Task: estimate the r2SCAN result for ZrNb2C2 (R-3m).
Answer: phonon-limited resistivity at 300 K along the most conductive direction (r2SCAN) 16.98 μΩ-cm, ratio of the largest to the smallest principal resistivity calculated with r2SCAN 1.24, r2SCAN electron-phonon resistivity at 77 K in the Ziman approximation 1.54 μΩ-cm, phonon-limited temperature coefficient of resistivity α (r2SCAN, 300 K) 0.459 % per K, τ_Drude (300 K, r2SCAN) 20.2 fs and r2SCAN plasma frequency 3.65 eV

Task: estimate the r2SCAN result for ZnTi4N2 (Cmcm, orthorhombic).
Answer: phonon-limited resistivity at 300 K along the most conductive direction (r2SCAN) 18.63 μΩ-cm